Computed values

Ca3Sc2Si3O12 (space group Ia-3d) by r²SCAN => first-neighbor distance r(Si–O) 1.65 angstrom, first-neighbor distance r(Sc–O) 2.10 angstrom, first-neighbor distance r(Ca–O) 2.39 angstrom
cubic CuPt₂Se₄ (space group Fd-3m, #227) by r²SCAN => first-neighbor distance r(Cu–Se) 2.43 angstrom, first-neighbor distance r(Pt–Se) 2.53 angstrom
trigonal CsNdGeI₆ (space group P312, #149) by r2SCAN+rVV10 => first-neighbor distance r(Ge–I) 3.00 angstrom, first-neighbor distance r(Nd–I) 3.12 angstrom, first-neighbor distance r(Cs–I) 3.75 angstrom
Pd3Au4Zn2 (space group C2/m) by r²SCAN => first-neighbor distance r(Pd–Zn) 2.63 angstrom, first-neighbor distance r(Au–Zn) 2.64 angstrom
tetragonal VPd₅As (space group P4/mmm, #123) by r²SCAN => first-neighbor distance r(Pd–As) 2.50 angstrom, NN Pd–Pd separation 2.77 angstrom, first-neighbor distance r(V–Pd) 2.77 angstrom
orthorhombic Ag₂MnSiSe₄ (space group Pmn2₁, #31) by r2SCAN+rVV10 => first-neighbor distance r(Si–Se) 2.27 angstrom, first-neighbor distance r(Mn–Se) 2.50 angstrom, first-neighbor distance r(Ag–Se) 2.59 angstrom
monoclinic V₄MnFe (space group C2/m, #12) by r²SCAN => first-neighbor distance r(V–Fe) 2.54 angstrom, first-neighbor distance r(V–Mn) 2.54 angstrom
orthorhombic ScZrIr (space group Pnma, #62) by r²SCAN => first-neighbor distance r(Zr–Ir) 2.65 angstrom, first-neighbor distance r(Sc–Ir) 2.66 angstrom
rhombohedral MgRuIr₂Ga₄ (space group R-3m, #166) by r²SCAN => first-neighbor distance r(Ru–Ga) 2.57 angstrom, first-neighbor distance r(Ir–Ga) 2.58 angstrom, first-neighbor distance r(Mg–Ga) 2.67 angstrom
trigonal Rb₆Hg₃F₁₄ (space group P3, #143) by r²SCAN => first-neighbor distance r(Hg–F) 2.08 angstrom, first-neighbor distance r(Rb–F) 2.73 angstrom
rhombohedral Ca₃Hf₃TaN₈ (space group R-3m, #166) by r²SCAN => first-neighbor distance r(Ta–N) 2.10 angstrom, first-neighbor distance r(Hf–N) 2.21 angstrom, first-neighbor distance r(Ca–N) 2.47 angstrom
GdAg3P2S8 (space group C2/c) by r²SCAN => first-neighbor distance r(P–S) 2.03 angstrom, first-neighbor distance r(Ag–S) 2.54 angstrom, first-neighbor distance r(Gd–S) 2.80 angstrom
orthorhombic BaSb₂Xe₅F₂₂ (space group Fmmm, #69) by r²SCAN => first-neighbor distance r(Sb–F) 1.89 angstrom, first-neighbor distance r(Xe–F) 2.01 angstrom, first-neighbor distance r(Ba–F) 2.77 angstrom
hexagonal ScAuZn₄ (space group P6/mmm, #191) by r²SCAN => NN Zn–Zn separation 2.51 angstrom, first-neighbor distance r(Au–Zn) 2.89 angstrom, first-neighbor distance r(Sc–Au) 2.90 angstrom
monoclinic MgSc₂Ta₃N₆ (space group C2/m, #12) by r²SCAN => first-neighbor distance r(Ta–N) 2.14 angstrom, first-neighbor distance r(Mg–N) 2.15 angstrom, first-neighbor distance r(Sc–N) 2.19 angstrom
monoclinic SrMnO₄ (space group P2₁/c, #14) by r2SCAN+U => first-neighbor distance r(Mn–O) 1.63 angstrom, first-neighbor distance r(Sr–O) 2.57 angstrom
monoclinic Ca₂EuTaO₆ (space group Pc, #7) by r²SCAN => first-neighbor distance r(Ta–O) 1.97 angstrom, first-neighbor distance r(Ca–O) 2.25 angstrom, first-neighbor distance r(Eu–O) 2.28 angstrom
orthorhombic Ca₂Al (space group Pnma, #62) by r²SCAN => first-neighbor distance r(Ca–Al) 3.17 angstrom
trigonal Rb₃MoCl₆ (space group P-31c, #163) by r2SCAN+U+rVV10 => first-neighbor distance r(Mo–Cl) 2.49 angstrom, first-neighbor distance r(Rb–Cl) 3.20 angstrom
hexagonal ErPt₂Sn (space group P6₃/mmc, #194) by r²SCAN => first-neighbor distance r(Pt–Sn) 2.72 angstrom, first-neighbor distance r(Er–Pt) 2.98 angstrom
rhombohedral ordered Mg₀.₅Cd₀.₅S (space group R3m, #160) by r²SCAN => first-neighbor distance r(Mg–S) 2.45 angstrom, first-neighbor distance r(Cd–S) 2.53 angstrom
hexagonal Nd(ClO₄)₃ (space group P6₃/m, #176) by r²SCAN => first-neighbor distance r(Cl–O) 1.41 angstrom, first-neighbor distance r(Nd–O) 2.46 angstrom
monoclinic BaCuPdF₆ (space group C2, #5) by r2SCAN+U => first-neighbor distance r(Cu–F) 1.94 angstrom, first-neighbor distance r(Pd–F) 2.14 angstrom, first-neighbor distance r(Ba–F) 2.58 angstrom
orthorhombic Cs₂Al₂O(OH)₆ (space group Aea2, #41) by r²SCAN => first-neighbor distance r(O–H) 0.96 angstrom, first-neighbor distance r(Al–O) 1.72 angstrom, first-neighbor distance r(Cs–O) 3.01 angstrom
orthorhombic Pd₆AuIn₅ (space group Immm, #71) by r²SCAN => first-neighbor distance r(Pd–In) 2.75 angstrom, first-neighbor distance r(Pd–Au) 2.88 angstrom
Mg3Pd2Ga7 (space group R-3m) by r²SCAN => first-neighbor distance r(Pd–Ga) 2.57 angstrom, NN Ga–Ga separation 2.60 angstrom, first-neighbor distance r(Mg–Ga) 3.08 angstrom, first-neighbor distance r(Mg–Pd) 3.08 angstrom
monoclinic C₈H₈Br₂F₂ (space group P2₁/c, #14) by r2SCAN+rVV10 => first-neighbor distance r(C–H) 1.08 angstrom, first-neighbor distance r(C–F) 1.37 angstrom, first-neighbor distance r(C–Br) 1.93 angstrom
vesignieite (BaCu₃V₂O₈(OH)₂) (space group C2/m, #12) by r²SCAN => first-neighbor distance r(O–H) 1.01 angstrom, first-neighbor distance r(V–O) 1.68 angstrom, first-neighbor distance r(Cu–O) 1.88 angstrom, first-neighbor distance r(Ba–O) 2.71 angstrom
orthorhombic C₄H₄N₄O₂ (space group Pccn, #56) by r2SCAN+rVV10 => first-neighbor distance r(H–N) 1.02 angstrom, first-neighbor distance r(C–H) 1.08 angstrom, first-neighbor distance r(O–N) 1.23 angstrom, first-neighbor distance r(C–N) 1.32 angstrom, NN C–C separation 1.39 angstrom
monoclinic V₆SiC₃ (space group P2₁/m, #11) by r²SCAN => first-neighbor distance r(V–C) 2.02 angstrom, first-neighbor distance r(V–Si) 2.39 angstrom
cubic LiRa₂ReO₆ (space group Fm-3m, #225) by r²SCAN => first-neighbor distance r(Re–O) 1.89 angstrom, first-neighbor distance r(Li–O) 2.26 angstrom, first-neighbor distance r(Ra–O) 2.94 angstrom
V2Ru3As2 (space group R3m) by r²SCAN => first-neighbor distance r(Ru–As) 2.46 angstrom, first-neighbor distance r(V–Ru) 2.47 angstrom